Calculated properties

Calculations on BaZrO2Te (space group #99) with DFT-r2SCAN yield a volume of the unit cell (Z = 1) of 116.2 Å³.
Calculations on cubic antiperovskite Sr3PbO with revPBE yield a cell volume V of 145.2 Å³, a number of formula units Z of 1 and a volume per atom of 29.04 Å³.
Calculations on CuMn(SeO4)2 (space group C2/m) with r²SCAN+U yield a unit cell volume (Z = 2) of 296.2 Å³.
Calculations on KSrTiBiO6 (space group #216) with DFT-PBE yield a volume of the unit cell (Z = 4) of 544.3 Å³.
Calculations on Ga5As2Bi3 (space group #119) with PET-MAD-S 1.6 (machine-learned potential) yield a cell volume of 563.1 Å³ and a number of atoms in the cell of 20.
Calculations on C18H10Cl2O2Se2 (space group #14) with r²SCAN+D4 yield a volume of the conventional unit cell (68 atoms) of 779.2 Å³.
With MACE-MPA-0 (machine-learned potential), we obtain for Ca3CdC4O12 (space group #2) a cell volume (20 atoms) of 255.1 Å³.
With DFT-r2SCAN, we obtain for NiVO4 (space group #13) a volume of the conventional unit cell of 111.0 Å³, a number of atoms in the cell of 12 and a volume per atom of 9.252 Å³.
Calculations on Hf2Ni6B (space group #225) with PET-OMat-S (machine-learned potential) yield a cell volume V of 441.0 Å³ and a number of formula units Z of 4.
Calculations on Ti2SiAsTe2 (space group #115) with rVV10 yield a unit-cell volume (6 atoms) of 130.8 Å³.
Calculations on TlLuSe2 (space group #166) with r²SCAN+rVV10 yield a volume of the conventional unit cell (hexagonal axes) of 328.8 Å³ and a number of atoms in the cell of 12.
Calculations on Ga2Pb (space group #164) with DFT (LDA) yield a volume of the unit cell (Z = 1) of 67.52 Å³.